RuInO4 (No. 13); optB88-vdW (remark: not the ground state; doubtful: it includes the strain energy of another functional's geometry); heat of formation -1.32 eV per atom
ZnFe2AsO4 (No. 15); r2SCAN+U; number of electrons in occupied 4p states per As atom 2.1; occupied As 4p band center relative to the Fermi level -4.99 eV; number of electrons in occupied 2p states per O atom 5.1; occupied O 2p band center relative to the Fermi level -5.14 eV
Sc2AgZn(110) (No. 225); r²SCAN; surface energy per unit area 1.34 J/m²
a-In2O3-ZnO-SnO2 (40.3 mol% ZnO and 15.8 mol% SnO2, balance In2O3); r2SCAN+rVV10 (remark: a learned potential made the glass); isochoric specific heat capacity from harmonic phonons at 500 K 0.444 J/g·K; isochoric specific heat capacity from harmonic phonons at 600 K 0.456 J/g·K
PmMgGe (No. 139); r²SCAN; intrinsic resistivity at 300 K 45.8 uOhm cm
ScIrO4 (No. 14); r²SCAN; centroid of the phonon DOS 380 cm⁻¹; Debye temperature θ_D from the average phonon frequency 729 K; largest phonon DOS gap 8 cm⁻¹; E_ZPE 70.7 meV per atom; isochoric specific heat capacity (298 K) 0.370 J/g·K
PtSc7Br12 (R-3); r2SCAN+rVV10; hole effective mass in the ab plane 7.5 m_0; hole eff. mass (c direction) 9.0 m_0
ThOS (P4/nmm); PBEsol; heat of formation -3.11 eV per atom